Compound & Space group & System & Theory & Remark & Result & measured \\
\hline
orthorhombic Bi2TeO6(010) on monoclinic YTaO4(001) & - & - & r2SCAN+rVV10 with HSE06 band edges & - & valence band offset ΔEv (positive if lower in YTaO4) 0.36 eV; conduction band offset ΔEc (positive if lower in YTaO4) -2.31 eV & - \\
SrZnOSe & P63mc & electrons & HSE06 + spin-orbit coupling & - & Seebeck coefficient at 900 K and a carrier concentration of 1e+18 cm⁻³ -451 uV/K; Seebeck coefficient at 900 K and a carrier concentration of 1e+19 cm⁻³ -258 uV/K; Seebeck coefficient at 900 K and a carrier concentration of 1e+20 cm⁻³ -104 uV/K & - \\
ZrNbTe4 & P2/m & - & r2SCAN+rVV10 & - & Zr 4d partial density of states at the Fermi level per eV per Zr atom 0.66; Nb 4d partial density of states at the Fermi level per eV per Nb atom 1.49; Te 5s partial density of states at the Fermi level per eV per Te atom 0.010; Te 5p partial density of states at the Fermi level per eV per Te atom 0.23 & - \\
Zr5ZnAs3 & P63/mcm & - & r²SCAN & - & worst-axis ρ0λ 28.5 ×10⁻¹⁶ Ω m² & - \\
orthorhombic LaScO3 & Pnma & - & r²SCAN & - & longest Sc bond length in the first coordination shell 2.113 Å & - \\
RbZn4Sb3O12 & R3 & - & r2SCAN shifted to the HSE06 gap & - & absorption threshold for vertical transitions at α = 1 μm⁻¹ 3.87 eV; calculated onset energy in excess of the band gap Eg 0.22 eV; absorption threshold for vertical transitions at α = 10 μm⁻¹ 4.85 eV; direct absorption coefficient at 589 nm 0.00 per μm; ideal PCE at 0.5 μm absorber thickness (direct transitions only) 0.1 % & - \\
NaLi2InP2 & P-3m1 & - & PET-OMat-S+D3(BJ) (machine-learned potential) & doubtful: the cell is unstable against strain in DFT & elastic constant C11 95.11 GPa; elastic constant C12 58.20 GPa; elastic constant C13 23.07 GPa; elastic constant C33 66.57 GPa; elastic constant C44 24.21 GPa & - \\
Ca3ZnO4 & Cmmm & - & r²SCAN & without LO-TO splitting & highest-frequency Γ mode without LO–TO splitting 527 cm^-1 & - \\
amorphous ITZO (Sn:In:Zn = 70:20:10) & - & - & r2SCAN+rVV10 & a learned potential made the glass & mass density (ρ) 6.54 g cm⁻³ & - \\
In2CrVO6 & R3 & - & r2SCAN+U & - & basal-plane hole effective mass 7.2 mₑ; hole effective mass along [001] 7.5 mₑ & - \\
HfCoGe & P4/nmm & - & r²SCAN & - & min. optical phonon freq. at Γ (imag. as negative) 94.61 cm^-1 & - \\
AuF2 & Cmce & - & r2SCAN+D3(BJ) & - & atomic volume 15.2 A^3/atom & - \\
dimolybdenum carbide(0001) slab & P-31m & top layer half a layer of C, then 3 Mo & r²SCAN & - & electron work function 5.10 eV & Mo2C (phase not stated): work function 4.74 eV \\
Ti4Co2Al3Ga3 & I4/mmm & - & BLYP & - & DOS within ~0.4 eV of EF 0.791 states/eV per atom; spin polarization around the Fermi energy -1.48 %; largest on-site spin moment 0.343 Bohr magnetons & - \\
SrCuAu & P-6m2 & - & r²SCAN & - & width of the hyperbolic frequency range 0.00 eV; average interband dielectric loss factor ε″ over the 800–2500 nm band 17 & - \\
Co3Ni4 & I4/mmm & - & r²SCAN & - & mean formation energy of a set of vacancies 1.64 eV & - \\
TiPd9Te2 & P4/mmm & - & r²SCAN & - & reflectance at 450 nm 55 %; reflectance at 550 nm 61 %; reflectance at 633 nm 61 %; reflectance at 650 nm 62 % & - \\
rock-salt PbTe & Fm-3m & - & r2SCAN and r2SCAN+rVV10 & - & static relative permittivity 275.0 & static permittivity 428 (298 K) \\
Sr2MnO4 & I4/mmm & - & r2SCAN+U & - & nearest-neighbour bond length d(Mn–O) 1.89 Å; nearest-neighbour bond length d(Sr–O) 2.50 Å & - \\
CsCmGeS4 & P2_12_12_1 & - & r2SCAN+rVV10 & - & zz component of the Cs electric-field-gradient tensor in its principal axis system 6.51 ×10²¹ V/m²; Cs-site field-gradient asymmetry parameter 0.29; magnitude of the Cs quadrupole coupling constant 0.540 MHz; highest ν_NQR(Cs) 0.115 MHz; zz component of the Ge electric-field-gradient tensor in its principal axis system -2.90 ×10²¹ V/m²; Ge-site field-gradient asymmetry parameter 0.68 & - \\
MgInAlSe4 & I-4 & +1.5% biaxial strain in the (110) plane, other dimensions held & GGA-PBEsol & without LO-TO splitting & highest-frequency Γ mode without LO–TO splitting 356 cm^-1 & - \\
Pm-3m Ca3PN(110) on I4/mmm Ca4As2O(001) & - & - & r2SCAN+rVV10 & - & work per unit area to separate the interface into two free surfaces 1.07 J m-2; minimum distance across the interface d_min 2.43 Å; potential step due to the interface dipole -1.35 eV & - \\
(Co0.25Ir0.75)2Al9 & P2_1/c & statistically disordered mixed crystal & r²SCAN & - & atomic volume 15.8 A^3/atom & - \\
Np3Te4 & I-43d & - & r2SCAN+rVV10 & - & DOS-weighted average of E − EF over occupied Te 5p states -3.91 eV & - \\